1. triclinic Sr8Y4CuW3O24 [P-1]: HSE06 hybrid DFT unit-cell volume (Z = 1) 554.0 Å³
2. trigonal InBNAs [P3m1]: DFT (PBEsol) unit-cell volume 60.17 Å³, number of formula units Z 1
3. SrCd2Cl6 [P-31m]: r2SCAN+rVV10 unit-cell volume (Z = 1) 243.2 Å³
4. rhombohedral La2YScO6 [R3]: HISS unit-cell volume (hexagonal axes) 451.5 Å³, number of atoms in the cell 30, volume per atom 15.05 Å³
5. cubic YAu4In [F-43m]: DFT (PBE) unit-cell volume (Z = 4) 497.5 Å³, volume per atom 20.73 Å³
6. rhombohedral MgPb3SnS5 [R3m]: PBE0-1/3 unit-cell volume (hexagonal axes) 726.9 Å³, number of atoms in the cell 30
7. monoclinic ZrSnGe [C2/m]: DFT (PBEsol) unit-cell volume 1480 Å³, number of atoms in the cell 72
8. triclinic Cu5Co13O24 [P1]: r2SCAN+U unit-cell volume 399.4 Å³, number of formula units Z 1, volume per atom 9.510 Å³
9. orthorhombic SrSnO3 [Imma]: DFT (PBEsol) unit-cell volume (Z = 4) 264.7 Å³, volume per atom 13.24 Å³
10. ScTi3N5 [P3m1]: r2SCAN meta-GGA unit-cell volume (Z = 7) 678.5 Å³, volume per atom 10.77 Å³
11. cubic perovskite BaMoO3 [Pm-3m]: r2SCAN+rVV10 unit-cell volume (5 atoms) 66.00 Å³
12. tetragonal Sr2SnO4 [P42/ncm]: r2SCAN+rVV10 unit-cell volume 412.4 Å³, number of atoms in the cell 28
13. RuO3 [Cmc21]: r2SCAN+rVV10 unit-cell volume 185.3 Å³, number of atoms in the cell 16, volume per atom 11.58 Å³
14. monoclinic CaMg7O2F12 [Pm]: DFT-LDA (remark: doubtful: the cell isn't fully relaxed) unit-cell volume (22 atoms) 233.5 Å³
15. LaOI [P4/nmm]: DFT-LDA unit-cell volume (Z = 2) 147.6 Å³
16. triclinic NbSe2Cl2 [P-1]: HSE06+D3 unit-cell volume 239.3 Å³, number of atoms in the cell 10
17. orthorhombic SnGe [Pmma]: WC unit-cell volume 117.3 Å³, number of formula units Z 2
18. tetragonal GeSe2 [I41/amd]: HISS unit-cell volume 254.1 Å³, number of atoms in the cell 12, volume per atom 21.17 Å³
19. monoclinic NiOF3 [C2/m]: DFT-LDA unit-cell volume 211.0 Å³, number of formula units Z 4
20. rhombohedral SrCa2In4O9 [R32]: HSE06 hybrid DFT unit-cell volume (hexagonal axes, 48 atoms) 675.3 Å³, volume per atom 14.07 Å³
21. θ-TaN: DFT-LDA unit-cell volume (Z = 1) 20.79 Å³, volume per atom 10.40 Å³
22. rhombohedral BaRhF6 [R-3]: r2SCAN meta-GGA unit-cell volume (hexagonal axes) 339.1 Å³, number of formula units Z 3, volume per atom 14.13 Å³
23. tetragonal Sc2Ir5GeSi2 [P4/mbm]: r2SCAN meta-GGA unit-cell volume 302.8 Å³, number of formula units Z 2
24. tetragonal PtS [P42/mmc]: revTPSS unit-cell volume (Z = 2) 74.22 Å³
25. monoclinic Sr2P2O2S3 [C2/m]: MACE-MPA-0+D3(BJ) (machine-learned potential) unit-cell volume 346.0 Å³, number of formula units Z 2
26. monoclinic Na2PdO3 [C2/m]: r2SCAN+rVV10 unit-cell volume (24 atoms) 261.1 Å³
27. rhombohedral Mo2WB6 [R-3m]: rSCAN unit-cell volume (hexagonal axes, 27 atoms) 236.5 Å³
28. orthorhombic CuSbS2 [Pnma]: HSE06+D3 unit-cell volume (16 atoms) 315.0 Å³
29. trigonal CdHg5SSe5 [P3m1]: HSE06 hybrid DFT unit-cell volume (12 atoms) 346.4 Å³, volume per atom 28.87 Å³
30. tetragonal Cd2GeSiP4 [I-4]: r2SCANh unit-cell volume (16 atoms) 347.5 Å³, volume per atom 21.72 Å³
31. monoclinic HfZrSe3Te [C2/m]: HSE06+D3 unit-cell volume 656.7 Å³, number of formula units Z 4
32. monoclinic Sc4ZrN2 [C2/m]: r2SCAN meta-GGA unit-cell volume (Z = 12) 1416 Å³